Calculated properties

Within r²SCAN, orthorhombic Ga5N2PAs2 (Imm2, #44) is found to have a unit cell volume (20 atoms) of 342.7 Å³.

monoclinic Ga4Al3N4As3 (Cm, #8) was studied in PBE+D4, where its unit-cell volume equals 426.2 Å³ and its number of atoms in the cell equals 28.

Y4AsP2Te (Cmmm) was studied in r²SCAN, where its unit cell volume equals 398.2 Å³ and its number of formula units Z equals 2.

cubic TiAl3Co4 (Im-3m, #229) was studied in HISS, where its cell volume (Z = 2) equals 180.7 Å³ and its volume per atom equals 11.29 Å³.

Within r2SCAN+rVV10, TiSiSe (Pnma) is found to have a volume of the unit cell (12 atoms) of 195.5 Å³ and a volume per atom of 16.29 Å³.

cubic TiNbMoPt (F-43m, #216) was studied in BEEF-vdW, where its unit cell volume (Z = 4) equals 261.8 Å³ and its volume per atom equals 16.36 Å³.

Within PBEsol, triclinic Be2Zn3CdSeS3Te2 (P1, #1) is found to have a volume of the conventional unit cell of 255.4 Å³, a number of atoms in the cell of 12 and a volume per atom of 21.28 Å³.

Within PBEsol, rhombohedral Mg2In3GaO8 (R-3m, #166) is found to have a unit cell volume (hexagonal axes, 42 atoms) of 513.8 Å³ and a volume per atom of 12.23 Å³.

hexagonal Ge3Sb4 (P63/m, #176) was studied in PBE, where its volume of the unit cell (14 atoms) equals 483.8 Å³.

Within r2SCAN+rVV10, monoclinic Ta2S3 (P21/m, #11) is found to have a unit cell volume (10 atoms) of 175.4 Å³.

Within r2SCAN+rVV10, cubic K2Sn2O3 is found to have a cell volume (28 atoms) of 567.0 Å³.

Ga2PCl (P-6m2) was studied in LDA, where its unit cell volume equals 211.4 Å³ and its number of formula units Z equals 2.

Within PBE, calcite-type cobalt carbonate (remark: not the ground state) is found to have a unit cell volume (hexagonal axes, Z = 6) of 286.1 Å³ and a volume per atom of 9.535 Å³.

Zr4MoNi (F-43m) was studied in r²SCAN, where its volume of the unit cell (Z = 16) equals 1908 Å³.

Within PBEsol, tetragonal Hf2RuSi2 (P4/mbm, #127) is found to have a unit cell volume (Z = 2) of 159.4 Å³.

Within PBEsol, tetragonal Y2VPO8 (I-4m2, #119) is found to have a cell volume (24 atoms) of 301.0 Å³ and a volume per atom of 12.54 Å³.